Task: estimate the DFT (r2SCAN) result for BaMg2IrAl [P4/mmm].
Answer: single-crystal elastic constant C11 150 GPa, single-crystal elastic constant C12 6.6 GPa, single-crystal elastic constant C13 11.8 GPa, single-crystal elastic constant C33 189 GPa, single-crystal elastic constant C44 17.0 GPa and single-crystal elastic constant C66 16.2 GPa

Task: estimate the DFT (r2SCAN) result for BaYCuS3 [Cmcm, No. 63].
Answer: single-crystal elastic constant C11 126 GPa, single-crystal elastic constant C12 38.6 GPa, single-crystal elastic constant C13 24.3 GPa, single-crystal elastic constant C22 88.0 GPa, single-crystal elastic constant C23 33.5 GPa and single-crystal elastic constant C33 122 GPa

Task: estimate the r2SCAN+rVV10 result for C6H11N7O4 [P-1, No. 2].
Answer: single-crystal elastic constant C44 16.3 GPa, single-crystal elastic constant C55 3.7 GPa, single-crystal elastic constant C66 5.6 GPa, single-crystal elastic constant C14 -2.2 GPa, single-crystal elastic constant C15 0.1 GPa and single-crystal elastic constant C16 1.3 GPa

Q: What does r2SCAN+rVV10 give for SiSeS [Ima2]?
A: The single-crystal elastic constant C11 is 117 GPa, the single-crystal elastic constant C12 is -0.9 GPa, the single-crystal elastic constant C13 is 5.1 GPa, the single-crystal elastic constant C22 is 14.5 GPa, the single-crystal elastic constant C23 is 11.4 GPa and the single-crystal elastic constant C33 is 13.9 GPa.

Task: estimate the DFT (r2SCAN) result for Nb8Sn [I4/mmm, No. 139].
Answer: single-crystal elastic constant C11 195 GPa, single-crystal elastic constant C12 166 GPa, single-crystal elastic constant C13 137 GPa, single-crystal elastic constant C33 232 GPa, single-crystal elastic constant C44 45.3 GPa and single-crystal elastic constant C66 26.4 GPa

Q: What does r2SCAN+rVV10 give for Zr3Te4 [C2/m, No. 12]?
A: The single-crystal elastic constant C11 is 121 GPa, the single-crystal elastic constant C12 is 35.9 GPa, the single-crystal elastic constant C13 is 35.2 GPa, the single-crystal elastic constant C22 is 104 GPa, the single-crystal elastic constant C23 is 46.3 GPa and the single-crystal elastic constant C33 is 132 GPa.

Task: estimate the DFT (r2SCAN) result for Pd2AuZn [I4/mmm, No. 139].
Answer: single-crystal elastic constant C11 184 GPa, single-crystal elastic constant C12 141 GPa, single-crystal elastic constant C13 157 GPa, single-crystal elastic constant C33 186 GPa, single-crystal elastic constant C44 67.7 GPa and single-crystal elastic constant C66 42.9 GPa

Q: What does r2SCAN+rVV10 give for C20H20Cl4I2N4 [P-1, No. 2]?
A: The single-crystal elastic constant C44 is 6.1 GPa, the single-crystal elastic constant C55 is 7.4 GPa, the single-crystal elastic constant C66 is 5.9 GPa, the single-crystal elastic constant C14 is -1.0 GPa, the single-crystal elastic constant C15 is 2.6 GPa and the single-crystal elastic constant C16 is -3.2 GPa.

Q: What does DFT (r2SCAN) give for LaCu8Al4 [I4/mmm, No. 139]?
A: The single-crystal elastic constant C11 is 208 GPa, the single-crystal elastic constant C12 is 68.5 GPa, the single-crystal elastic constant C13 is 65.1 GPa, the single-crystal elastic constant C33 is 196 GPa, the single-crystal elastic constant C44 is 21.7 GPa and the single-crystal elastic constant C66 is 41.7 GPa.

Q: What does DFT (r2SCAN) give for Li2TiS3 [C2/m, No. 12]?
A: The single-crystal elastic constant C11 is 119 GPa, the single-crystal elastic constant C12 is 30.7 GPa, the single-crystal elastic constant C13 is 23.1 GPa, the single-crystal elastic constant C22 is 120 GPa, the single-crystal elastic constant C23 is 23.9 GPa and the single-crystal elastic constant C33 is 96.6 GPa.

Task: estimate the DFT (r2SCAN) result for Ta2FePtSn2 [I-42d, No. 122].
Answer: single-crystal elastic constant C11 293 GPa, single-crystal elastic constant C12 131 GPa, single-crystal elastic constant C13 123 GPa, single-crystal elastic constant C33 295 GPa, single-crystal elastic constant C44 81.9 GPa and single-crystal elastic constant C66 75.0 GPa

Task: estimate the r2SCAN+rVV10 result for GeO2N [P2/m, No. 10].
Answer: single-crystal elastic constant C46 0.2 GPa

Q: What does DFT (r2SCAN) give for ScHf3Si4 [Pm]?
A: The single-crystal elastic constant C11 is 298 GPa, the single-crystal elastic constant C12 is 76.3 GPa, the single-crystal elastic constant C13 is 81.2 GPa, the single-crystal elastic constant C22 is 234 GPa, the single-crystal elastic constant C23 is 119 GPa and the single-crystal elastic constant C33 is 222 GPa.

Q: What does DFT (r2SCAN) give for Sr3CaGa2 [Immm]?
A: The single-crystal elastic constant C44 is 8.5 GPa, the single-crystal elastic constant C55 is 10.2 GPa and the single-crystal elastic constant C66 is 13.9 GPa.

Task: estimate the DFT (r2SCAN) result for Ag3ZnSn [P2_1/m, No. 11].
Answer: single-crystal elastic constant C46 3.9 GPa

Task: estimate the r2SCAN+U result for NiTeO3 [Pnma, No. 62].
Answer: single-crystal elastic constant C44 89.7 GPa, single-crystal elastic constant C55 59.4 GPa and single-crystal elastic constant C66 69.4 GPa

Task: estimate the r2SCAN+rVV10 result for ordered YTe0.5Se0.375S0.125 [R-3m, No. 166].
Answer: single-crystal elastic constant C11 120 GPa, single-crystal elastic constant C12 49.6 GPa, single-crystal elastic constant C13 57.0 GPa, single-crystal elastic constant C33 115 GPa, single-crystal elastic constant C44 58.2 GPa and single-crystal elastic constant C14 -27.5 GPa

Task: estimate the DFT (r2SCAN) result for Ca2ZrRh3 [Cmmm].
Answer: single-crystal elastic constant C44 38.5 GPa, single-crystal elastic constant C55 38.5 GPa and single-crystal elastic constant C66 42.1 GPa

Q: What does DFT (r2SCAN) give for YTi2 [Cmcm, No. 63]?
A: The single-crystal elastic constant C11 is 112 GPa, the single-crystal elastic constant C12 is 32.9 GPa, the single-crystal elastic constant C13 is 39.8 GPa, the single-crystal elastic constant C22 is 124 GPa, the single-crystal elastic constant C23 is 33.6 GPa and the single-crystal elastic constant C33 is 117 GPa.

Q: What does DFT (r2SCAN) give for Sr3Ir2Ge4 [C2/m, No. 12]?
A: The single-crystal elastic constant C46 is -1.0 GPa.

Task: estimate the DFT (r2SCAN) result for Rh2AgZn9 [P4/mmm, No. 123].
Answer: single-crystal elastic constant C11 161 GPa, single-crystal elastic constant C12 116 GPa, single-crystal elastic constant C13 114 GPa, single-crystal elastic constant C33 164 GPa, single-crystal elastic constant C44 74.5 GPa and single-crystal elastic constant C66 72.8 GPa

Q: What does DFT (r2SCAN) give for Mg6ZrS8 [Fm-3m, No. 225]?
A: The single-crystal elastic constant C11 is 124 GPa, the single-crystal elastic constant C12 is 40.1 GPa and the single-crystal elastic constant C44 is 49.0 GPa.

Task: estimate the DFT (r2SCAN) result for CaZnSi2N4 [I-4, No. 82].
Answer: single-crystal elastic constant C16 3.3 GPa

Q: What does DFT (r2SCAN) give for orthorhombic CaBi2Ta2O9?
A: The single-crystal elastic constant C11 is 138 GPa, the single-crystal elastic constant C12 is 48.8 GPa, the single-crystal elastic constant C13 is 23.7 GPa, the single-crystal elastic constant C22 is 210 GPa, the single-crystal elastic constant C23 is 42.0 GPa and the single-crystal elastic constant C33 is 188 GPa.

Q: What does DFT (r2SCAN) give for V2Se3 [P-1, No. 2]?
A: The single-crystal elastic constant C24 is 1.6 GPa, the single-crystal elastic constant C25 is 1.3 GPa, the single-crystal elastic constant C26 is 9.1 GPa, the single-crystal elastic constant C34 is -1.1 GPa, the single-crystal elastic constant C35 is 7.9 GPa and the single-crystal elastic constant C36 is -6.9 GPa.

Q: What does DFT (r2SCAN) give for Y3NiPt2Zn3 [P-62m, No. 189]?
A: The single-crystal elastic constant C11 is 142 GPa, the single-crystal elastic constant C12 is 79.8 GPa, the single-crystal elastic constant C13 is 89.0 GPa, the single-crystal elastic constant C33 is 146 GPa and the single-crystal elastic constant C44 is 44.8 GPa.

Q: What does DFT (r2SCAN) give for Y3Mg3Zn2Al [P-62m]?
A: The single-crystal elastic constant C11 is 86.4 GPa, the single-crystal elastic constant C12 is 30.7 GPa, the single-crystal elastic constant C13 is 53.6 GPa, the single-crystal elastic constant C33 is 78.5 GPa and the single-crystal elastic constant C44 is 54.3 GPa.

Task: estimate the DFT (r2SCAN) result for Ca2LaPdPt2Sn3 [Amm2, No. 38].
Answer: single-crystal elastic constant C11 129 GPa, single-crystal elastic constant C12 65.7 GPa, single-crystal elastic constant C13 64.3 GPa, single-crystal elastic constant C22 137 GPa, single-crystal elastic constant C23 62.9 GPa and single-crystal elastic constant C33 137 GPa

Task: estimate the DFT (r2SCAN) result for Li6NBr3 [P2_1/c, No. 14].
Answer: single-crystal elastic constant C46 1.2 GPa

Q: What does r2SCAN+rVV10 give for YSe3 [Cmcm, No. 63]?
A: The single-crystal elastic constant C11 is 148 GPa, the single-crystal elastic constant C12 is 15.8 GPa, the single-crystal elastic constant C13 is 71.9 GPa, the single-crystal elastic constant C22 is 66.9 GPa, the single-crystal elastic constant C23 is 16.1 GPa and the single-crystal elastic constant C33 is 148 GPa.

Task: estimate the r2SCAN+rVV10 result for C6H12Cl2GeSe2 [Cmc2_1, No. 36].
Answer: single-crystal elastic constant C11 49.7 GPa, single-crystal elastic constant C12 2.0 GPa, single-crystal elastic constant C13 6.4 GPa, single-crystal elastic constant C22 17.2 GPa, single-crystal elastic constant C23 8.3 GPa and single-crystal elastic constant C33 24.2 GPa

Q: What does r2SCAN+rVV10 give for K3Os(SO2)(CN)4·H2O [P-1, No. 2]?
A: The single-crystal elastic constant C24 is 2.3 GPa, the single-crystal elastic constant C25 is 2.6 GPa, the single-crystal elastic constant C26 is -2.7 GPa, the single-crystal elastic constant C34 is 3.5 GPa, the single-crystal elastic constant C35 is -2.0 GPa and the single-crystal elastic constant C36 is -0.8 GPa.